DFT results

compound  symmetry  functional  result
La4SnTe2S  Imma  r2SCAN+rVV10  plasma frequency ωp 2.87 eV; √⟨v_F²⟩ 4.71 ×10⁵ m/s; ρλ 29.6 ×10⁻¹⁶ Ω m²; plasma frequency along the direction where it is lowest 2.71 eV; highest plasma frequency ωp in any direction 2.96 eV; electrical resistivity times electron mean free path (ρ·λ) for transport along the best axis 27.8 ×10⁻¹⁶ Ω m²
YMg6Zn2  No. 123  r2SCAN  plasma frequency ωp 5.87 eV; √⟨v_F²⟩ 7.27 ×10⁵ m/s; ρλ 11.4 ×10⁻¹⁶ Ω m²; plasma frequency along the direction where it is lowest 5.04 eV; highest plasma frequency ωp in any direction 6.25 eV; electrical resistivity times electron mean free path (ρ·λ) for transport along the best axis 10.3 ×10⁻¹⁶ Ω m²
Au4Zn4Sn  I4/m  r2SCAN  plasma frequency ωp 7.12 eV; √⟨v_F²⟩ 10.8 ×10⁵ m/s; ρλ 10.9 ×10⁻¹⁶ Ω m²; plasma frequency along the direction where it is lowest 7.04 eV; highest plasma frequency ωp in any direction 7.29 eV; electrical resistivity times electron mean free path (ρ·λ) for transport along the best axis 10.7 ×10⁻¹⁶ Ω m²
TbNi4Au  No. 216  r2SCAN  plasma frequency ωp 3.14 eV; √⟨v_F²⟩ 2.43 ×10⁵ m/s; ρλ 15.4 ×10⁻¹⁶ Ω m²; degree of transport spin polarisation -8 %
Ta2SeS3  No. 187  r2SCAN+rVV10  plasma frequency ωp 2.12 eV; √⟨v_F²⟩ 2.73 ×10⁵ m/s; ρλ 32.9 ×10⁻¹⁶ Ω m²; plasma frequency along the direction where it is lowest 0.89 eV; highest plasma frequency ωp in any direction 2.52 eV; electrical resistivity times electron mean free path (ρ·λ) for transport along the best axis 24.0 ×10⁻¹⁶ Ω m²
WFeRuIr  No. 47  r2SCAN  plasma frequency ωp 4.08 eV; √⟨v_F²⟩ 3.81 ×10⁵ m/s; ρλ 12.6 ×10⁻¹⁶ Ω m²; plasma frequency along the direction where it is lowest 3.64 eV; highest plasma frequency ωp in any direction 4.34 eV; electrical resistivity times electron mean free path (ρ·λ) for transport along the best axis 10.9 ×10⁻¹⁶ Ω m²
LaMn4Si2  No. 136  r2SCAN  plasma frequency ωp 2.20 eV; √⟨v_F²⟩ 2.76 ×10⁵ m/s; ρλ 30.2 ×10⁻¹⁶ Ω m²; plasma frequency along the direction where it is lowest 2.06 eV; highest plasma frequency ωp in any direction 2.45 eV; electrical resistivity times electron mean free path (ρ·λ) for transport along the best axis 24.1 ×10⁻¹⁶ Ω m²
Ca7Tl3N2  Cmmm  r2SCAN  plasma frequency ωp 3.18 eV; √⟨v_F²⟩ 4.83 ×10⁵ m/s; ρλ 24.4 ×10⁻¹⁶ Ω m²; plasma frequency along the direction where it is lowest 1.84 eV; highest plasma frequency ωp in any direction 4.41 eV; electrical resistivity times electron mean free path (ρ·λ) for transport along the best axis 14.3 ×10⁻¹⁶ Ω m²
La3ScSb5  P63/mcm  r2SCAN+rVV10  plasma frequency ωp 3.64 eV; √⟨v_F²⟩ 7.09 ×10⁵ m/s; ρλ 28.3 ×10⁻¹⁶ Ω m²; plasma frequency along the direction where it is lowest 2.29 eV; highest plasma frequency ωp in any direction 5.41 eV; electrical resistivity times electron mean free path (ρ·λ) for transport along the best axis 13.7 ×10⁻¹⁶ Ω m²
Co3PdPt12  No. 123  r2SCAN  plasma frequency ωp 5.28 eV; √⟨v_F²⟩ 4.22 ×10⁵ m/s; ρλ 8.35 ×10⁻¹⁶ Ω m²; plasma frequency along the direction where it is lowest 4.84 eV; highest plasma frequency ωp in any direction 5.48 eV; electrical resistivity times electron mean free path (ρ·λ) for transport along the best axis 7.83 ×10⁻¹⁶ Ω m²
CuNi3S8  No. 148  r2SCAN  plasma frequency ωp 2.41 eV; √⟨v_F²⟩ 4.38 ×10⁵ m/s; ρλ 37.6 ×10⁻¹⁶ Ω m²; plasma frequency along the direction where it is lowest 2.38 eV; highest plasma frequency ωp in any direction 2.42 eV; electrical resistivity times electron mean free path (ρ·λ) for transport along the best axis 36.9 ×10⁻¹⁶ Ω m²
Hf6MnTe2  No. 189  r2SCAN  plasma frequency ωp 2.81 eV; √⟨v_F²⟩ 3.64 ×10⁵ m/s; ρλ 24.2 ×10⁻¹⁶ Ω m²; plasma frequency along the direction where it is lowest 1.44 eV; highest plasma frequency ωp in any direction 4.43 eV; electrical resistivity times electron mean free path (ρ·λ) for transport along the best axis 9.99 ×10⁻¹⁶ Ω m²
La2Au3Si3  No. 59  r2SCAN  plasma frequency ωp 3.17 eV; √⟨v_F²⟩ 4.55 ×10⁵ m/s; ρλ 25.0 ×10⁻¹⁶ Ω m²; plasma frequency along the direction where it is lowest 2.48 eV; highest plasma frequency ωp in any direction 3.50 eV; electrical resistivity times electron mean free path (ρ·λ) for transport along the best axis 19.6 ×10⁻¹⁶ Ω m²
YIr3B4  No. 176  r2SCAN  plasma frequency ωp 1.94 eV; √⟨v_F²⟩ 3.93 ×10⁵ m/s; ρλ 54.7 ×10⁻¹⁶ Ω m²; plasma frequency along the direction where it is lowest 1.79 eV; highest plasma frequency ωp in any direction 2.22 eV; electrical resistivity times electron mean free path (ρ·λ) for transport along the best axis 46.0 ×10⁻¹⁶ Ω m²
Sc4Pd5Au  C2/m  r2SCAN  plasma frequency ωp 4.07 eV; √⟨v_F²⟩ 4.25 ×10⁵ m/s; ρλ 14.3 ×10⁻¹⁶ Ω m²; plasma frequency along the direction where it is lowest 3.53 eV; highest plasma frequency ωp in any direction 4.40 eV; electrical resistivity times electron mean free path (ρ·λ) for transport along the best axis 12.3 ×10⁻¹⁶ Ω m²
FeCoGaGe  No. 216  r2SCAN  plasma frequency ωp 3.85 eV; √⟨v_F²⟩ 4.96 ×10⁵ m/s; ρλ 17.9 ×10⁻¹⁶ Ω m²
PaSc2Fe2  Immm  r2SCAN  plasma frequency ωp 3.13 eV; √⟨v_F²⟩ 3.60 ×10⁵ m/s; ρλ 19.2 ×10⁻¹⁶ Ω m²; plasma frequency along the direction where it is lowest 1.48 eV; highest plasma frequency ωp in any direction 4.09 eV; electrical resistivity times electron mean free path (ρ·λ) for transport along the best axis 11.4 ×10⁻¹⁶ Ω m²
CaLa6Rh4  P1  r2SCAN  plasma frequency ωp 1.71 eV; √⟨v_F²⟩ 2.22 ×10⁵ m/s; ρλ 40.5 ×10⁻¹⁶ Ω m²; plasma frequency along the direction where it is lowest 1.60 eV; highest plasma frequency ωp in any direction 1.81 eV; electrical resistivity times electron mean free path (ρ·λ) for transport along the best axis 37.3 ×10⁻¹⁶ Ω m²
Y2MgRu5B2  No. 127  r2SCAN  plasma frequency ωp 3.93 eV; √⟨v_F²⟩ 3.12 ×10⁵ m/s; ρλ 12.0 ×10⁻¹⁶ Ω m²; plasma frequency along the direction where it is lowest 2.48 eV; highest plasma frequency ωp in any direction 5.84 eV; electrical resistivity times electron mean free path (ρ·λ) for transport along the best axis 6.37 ×10⁻¹⁶ Ω m²
Y5NiIn2  No. 55  r2SCAN  plasma frequency ωp 1.82 eV; √⟨v_F²⟩ 2.15 ×10⁵ m/s; ρλ 34.5 ×10⁻¹⁶ Ω m²; plasma frequency along the direction where it is lowest 1.65 eV; highest plasma frequency ωp in any direction 1.92 eV; electrical resistivity times electron mean free path (ρ·λ) for transport along the best axis 32.1 ×10⁻¹⁶ Ω m²
KLiI2Br6  No. 1  r2SCAN+rVV10  plasma frequency ωp 3.26 eV; √⟨v_F²⟩ 11.7 ×10⁵ m/s; ρλ 53.9 ×10⁻¹⁶ Ω m²; plasma frequency along the direction where it is lowest 0.03 eV; highest plasma frequency ωp in any direction 5.65 eV; electrical resistivity times electron mean free path (ρ·λ) for transport along the best axis 18.0 ×10⁻¹⁶ Ω m²
MnFe6Al5  No. 65  r2SCAN  plasma frequency ωp 2.41 eV; √⟨v_F²⟩ 2.14 ×10⁵ m/s; ρλ 19.7 ×10⁻¹⁶ Ω m²; plasma frequency along the direction where it is lowest 1.61 eV; highest plasma frequency ωp in any direction 3.06 eV; electrical resistivity times electron mean free path (ρ·λ) for transport along the best axis 12.9 ×10⁻¹⁶ Ω m²
MnCoSi2  No. 4  r2SCAN  plasma frequency ωp 1.44 eV; √⟨v_F²⟩ 1.88 ×10⁵ m/s; ρλ 51.3 ×10⁻¹⁶ Ω m²; plasma frequency along the direction where it is lowest 1.23 eV; highest plasma frequency ωp in any direction 1.53 eV; electrical resistivity times electron mean free path (ρ·λ) for transport along the best axis 46.3 ×10⁻¹⁶ Ω m²
CaLa2In  No. 123  r2SCAN  plasma frequency ωp 2.87 eV; √⟨v_F²⟩ 3.55 ×10⁵ m/s; ρλ 22.2 ×10⁻¹⁶ Ω m²; plasma frequency along the direction where it is lowest 1.72 eV; highest plasma frequency ωp in any direction 3.29 eV; electrical resistivity times electron mean free path (ρ·λ) for transport along the best axis 17.4 ×10⁻¹⁶ Ω m²